AgSn in R-3m was studied in GGA-PBEsol, where its unit cell volume (hexagonal axes, Z = 3) equals 126.5 Å³.

Within r2SCAN+rVV10, Ba2HfTiSe6 in Cm is found to have a unit cell volume of 543.2 Å³, a number of formula units Z of 2 and a volume per atom of 27.16 Å³.

Within r2SCAN meta-GGA, Cu3InO6 in P21/c is found to have a unit cell volume of 213.2 Å³ and a number of formula units Z of 2.

PtNiSi in P42/mmc was studied in MACE-MPA-0 (machine-learned potential), where its unit cell volume (Z = 2) equals 85.49 Å³.